Formula & Symmetry & Method & Result \\
\hline
Sc$_4$TaRh$_5$ intermetallic & P4/mmm, no. 123 & r²SCAN & formation energy from the elements -0.92 eV atom⁻¹ \\
lanthanum magnesium iridium boride (La$_2$MgIr$_5$B$_2$) & P4/mbm, no. 127 & r²SCAN & formation energy from the elements -0.56 eV atom⁻¹ \\
Mg$_2$Sn$_3$GeO$_6$ & Cm, no. 8 & PBEsol & formation energy from the elements -1.64 eV atom⁻¹ \\
Ru (0001)/HfC (110) & - & r²SCAN+rVV10 & vertical distance across the interface 1.64 Å \\